Cs<sub>2</sub>Sc<sub>2</sub>Ti<sub>3</sub>O<sub>10</sub> (C2/c, No. 15) | r²SCAN+U+rVV10 | cell volume V (68 atoms) 909.8 Å³ | volume per atom 13.38 Å³
BaSrCu2S3 (C2/c) | r2SCAN | cell volume V 1322 Å³ | number of atoms in the cell 56 | volume per atom 23.60 Å³
Pt<sub>2</sub>ZrS<sub>4</sub> (I4<sub>1</sub>/a, No. 88) | r2SCAN | cell volume V (28 atoms) 508.2 Å³
ZrTi<sub>3</sub>O<sub>8</sub> (P2/m, No. 10) | rigid-ion Morse (force field) | cell volume V (12 atoms) 132.5 Å³
Ge<sub>3</sub>Si<sub>3</sub>N<sub>8</sub> (P-6, No. 174) | SevenNet-l3i5 (machine-learned potential) | cell volume V (14 atoms) 162.5 Å³ | volume per atom 11.61 Å³
Sc<sub>4</sub>CoZnGa<sub>2</sub> (R-3m, No. 166) | SevenNet-0 (machine-learned potential) | cell volume V (hexagonal axes) 429.4 Å³ | number of atoms in the cell 24
GeSi<sub>2</sub> (Pmna, No. 53) | MACE-MPA-0 (machine-learned potential) | cell volume V (Z = 4) 255.7 Å³
VAu<sub>2</sub> (Cmcm, No. 63) | PBEsol | cell volume V (12 atoms) 195.0 Å³ | volume per atom 16.25 Å³
TaW<sub>2</sub>Ru (C2/m, No. 12) | HISS | cell volume V 124.5 Å³ | number of atoms in the cell 8 | volume per atom 15.57 Å³
WMoSe4 (C2/m) | MACE-MPA-0+D3(BJ) (machine-learned potential) | cell volume V 494.7 Å³ | number of formula units Z 4 | volume per atom 20.61 Å³
K3SnSe3 (P21/c) | r2SCAN | cell volume V (28 atoms) 947.0 Å³
ClO (P-1, No. 2) | r²SCAN+D4 | cell volume V 236.2 Å³ | number of formula units Z 6 | volume per atom 19.68 Å³
BaCdSn (P6<sub>3</sub>/mmc, No. 194) | HSE06 | cell volume V (Z = 2) 207.0 Å³
WMo<sub>4</sub>Si<sub>3</sub> (I4/mcm, No. 140) | PET-OMat-S (machine-learned potential) | cell volume V 463.2 Å³ | number of formula units Z 4
Er2Zr3Sn4 (P21/c) | r2SCAN | cell volume V 438.8 Å³ | number of atoms in the cell 18
Ta<sub>2</sub>ZnC (R-3m, No. 166) | r2SCAN | cell volume V (hexagonal axes) 170.3 Å³ | number of atoms in the cell 12 | volume per atom 14.19 Å³
Cr<sub>5</sub>Ni (Cmmm, No. 65) | MEAM (force field) | cell volume V (12 atoms) 140.9 Å³
Ba<sub>3</sub>Ga<sub>4</sub>Si<sub>2</sub> (P-62m, No. 189) | r2SCAN | cell volume V (9 atoms) 247.3 Å³ | volume per atom 27.48 Å³
BaSn2S3 (Cmcm) | PBEsol | cell volume V 698.7 Å³ | number of atoms in the cell 24 | volume per atom 29.11 Å³
BaAg<sub>4</sub>F<sub>12</sub> (Im-3m, No. 229) | r2SCAN | cell volume V (Z = 2) 592.6 Å³
AgGa<sub>3</sub>As<sub>2</sub>S<sub>2</sub> (P-4m2, No. 115) | r2SCAN | cell volume V 177.9 Å³ | number of formula units Z 1
Ba<sub>2</sub>CdHfO<sub>5</sub> (Ima2, No. 46) | r2SCAN | cell volume V (36 atoms) 601.9 Å³
AgIn<sub>5</sub> (Cmmm, No. 65) | PBEsol | cell volume V (12 atoms) 283.0 Å³
Ru<sub>3</sub>RhCo<sub>6</sub> (P3m1, No. 156) | MACE-MPA-0 (machine-learned potential) | cell volume V (10 atoms) 123.3 Å³
GdAu<sub>4</sub>Sn (F-43m, No. 216) | r2SCAN | cell volume V (Z = 4) 498.0 Å³ | volume per atom 20.75 Å³
α-Zn3P2 (P42/nmc) | HSE06 | cell volume V (40 atoms) 745.9 Å³ | volume per atom 18.65 Å³
kagome LuMn6Sn6 (P6/mmm) | LDA | cell volume V 212.3 Å³ | number of atoms in the cell 13
CsAs<sub>2</sub>Cl<sub>7</sub> (Pnma, No. 62) | r2SCAN | cell volume V (Z = 4) 1298 Å³
CuSiAsTe (R3m, No. 160) | r2SCAN | cell volume V (hexagonal axes, Z = 3) 281.1 Å³ | volume per atom 23.43 Å³
delafossite AgTaN<sub>2</sub> | PBE | cell volume V (hexagonal axes) 164.0 Å³ | number of formula units Z 3
PtNi<sub>3</sub>Ge<sub>2</sub>Si<sub>2</sub> (P4mm, No. 99) | PBEsol | cell volume V 103.0 Å³ | number of formula units Z 1 | volume per atom 12.88 Å³
MoWO6 (P4mm) | LAK | cell volume V 114.6 Å³ | number of atoms in the cell 8